Q: What does r2SCAN+rVV10 give for InSc2KS4 (#10)?
A: The magnetic moment is 0.00 μB per formula unit.

Q: What does DFT-HSE06 give for orthorhombic TaAgO3?
A: The magnetic moment per formula unit is 0.00 μB.

Q: What does DFT-r2SCAN give for NiRu3Al4 (Im-3m)?
A: The magnetic moment per formula unit is 0.00 μB.

Task: estimate the r2SCAN+D4 result for HfTeSe (P21/m).
Answer: total spin moment per formula unit 0.00 μB

Task: estimate the DFT-HSE06 result for Na2TiFCl4 (P4/mmm) (remark: another spin order may be lower).
Answer: total magnetic moment 1.00 μB per formula unit

Task: estimate the DFT (LDA) result for Pt3Pd5Ru (#44) (remark: doubtful).
Answer: total magnetic moment 0.00 μB per formula unit

Task: estimate the HISS result for Mn3PtAs (P-4m2).
Answer: net magnetic moment per formula unit 0.00 μB

Q: What does DFT-PBEsol give for FeGa2Al6 (P-62m)?
A: The total spin moment is 0.31 μB per formula unit.